Simulation summary

crystal, space group, theory, result
Ca3BeN2O, P4/mmm, LAK, cell volume 101.9 Å³; number of formula units Z 1; volume per atom 14.55 Å³
Ca2HfZrAs4, "P2/m, no. 10", PET-OMat-S (machine-learned potential), volume of the unit cell 185.0 Å³; number of formula units Z 1; volume per atom 23.12 Å³